Computed values

ordered W0.75Mo0.25Ta2 [Immm, #71], external pressure of 8 GPa by r²SCAN => minimum optical phonon frequency ω_min at the Γ point (imaginary modes negative) 106.8 1/cm
Zn2BN2Cl [C2/c] by PBEsol => minimum optical phonon frequency ω_min at the Γ point (imaginary modes negative) 66.83 1/cm, mean electronic dielectric constant ε∞ 4.469, long-wavelength index of refraction (isotropic average) 2.114